First-principles data

Mg$_{30}$ZnVO$_{32}$ (P4/mmm, tetragonal) by HSE06 → magnitude of the largest V magnetic moment within atomic spheres 2.23 Bohr magnetons
Zr4TiMg5 (P4/mmm) by SevenNet-0 (machine-learned potential) → C11 77.91 GPa, C12 80.83 GPa, C13 73.55 GPa, C33 74.14 GPa, C44 36.03 GPa
C10H12N2 (P21/c) by r2SCAN+rVV10 → energy above the ground-state hull 151 meV per atom, atomization energy per atom 4.83 eV/atom, theoretical density 1.33 g/cc
Ba4In2Se2S5 (P4/mbm), at 300 K by r2SCAN+rVV10 → a-axis lattice thermal conductivity of a single 100 nm grain 1.1 W/(m K), lattice thermal conductivity κ$_L$ of an individual 100 nm crystallite along the b axis 1.1 W/(m K), κ$_L$ along c in a single 100 nm grain 0.99 W/(m K)
rhombohedral Na2TlPuI6 (R3) by r2SCAN+U → shortest Pu–I distance 3.12 Å, shortest Na–I distance 3.19 Å, shortest Tl–I distance 3.42 Å
Mn2MoO6 (P42/mnm) by r2SCAN+U → maximum on-site magnetic moment 3.21 Bohr magnetons, net magnetization 1.00 T, absolute value of the spin polarization at E$_F$ 100 %, energetic preference for ferromagnetism over the lowest-lying alternative ordering 34.9 meV per magnetic atom
Cs$_5$P$_2$I (I4/mcm, tetragonal) by r2SCAN+rVV10 → P–P nearest-neighbor distance 2.30 Å, shortest Cs–P distance 3.44 Å, shortest Cs–I distance 3.90 Å
Ti$_5$Ru (P4/mmm, tetragonal) by r²SCAN → rigidity modulus 61.2 GPa, E-modulus 159 GPa, lateral contraction ratio ν 0.30, theoretical density 5.75 g/cc, modulus of hydrostatic compression 130 GPa, universal anisotropy index A^U 0.51
zinc(II) sulfide (P3m1, trigonal) by r²SCAN → m$_e$* 0.23 m_0; vs experimental value: ZnS (phase not stated): electron mass = 0.28 m_e (300 K)
Rb$_2$P$_2$S$_6$ (Immm, orthorhombic), hole transport by HSE06 with spin–orbit coupling → thermoelectric power at 600 K and a carrier density of 1e+18 cm⁻³ 689 uV/K, thermoelectric power at 600 K and a carrier density of 1e+19 cm⁻³ 491 uV/K, thermoelectric power at 600 K and a carrier density of 1e+20 cm⁻³ 293 uV/K, thermoelectric power at 600 K and a carrier density of 1e+21 cm⁻³ 105 uV/K
BaGdCuSe3 (Cmcm) by r2SCAN+rVV10 → rigidity modulus 27.4 GPa, E-modulus 69.8 GPa, lateral contraction ratio ν 0.28, theoretical density 6.38 g/cc, modulus of hydrostatic compression 51.6 GPa, universal anisotropy index A^U 1.3
Ti3Cu4Si2 (P-62m) by r²SCAN → 11 component of the elastic stiffness tensor in Voigt notation 261 GPa, 12 component of the elastic stiffness tensor in Voigt notation 95.5 GPa, 13 component of the elastic stiffness tensor in Voigt notation 124 GPa, 33 component of the elastic stiffness tensor in Voigt notation 237 GPa, 44 component of the elastic stiffness tensor in Voigt notation 115 GPa
Ca2Y4Sb3N2 (I4/mmm) by r2SCAN+rVV10 → V$_{zz}$ at the Ca nucleus -4.18 ×10²¹ V/m², EFG asymmetry parameter η at the Ca site 0.00, magnitude of the Ca quadrupole coupling constant 4.13 MHz, max. NQR freq. (Ca) 0.884 MHz, V$_{zz}$ at the Y nucleus -19.6 ×10²¹ V/m², EFG asymmetry parameter η at the Y site 0.03
SnV$_3$O$_9$ (Cc, monoclinic) by r2SCAN+U → energy above the ground-state hull 38 meV per atom, theoretical density 3.28 g/cc, ΔE$_f$ with SOC -2.220 eV/atom
BiVF$_6$ (R$\bar{3}$, rhombohedral) by LAK → net magnetization 0.2 μB/atom
LaCuGa (P31m, trigonal), neutral H interstitial defect (H$_{i}$), 27-atom host supercell, chemical potentials taken from the elemental phases by PBEsol → defect formation energy -0.4 eV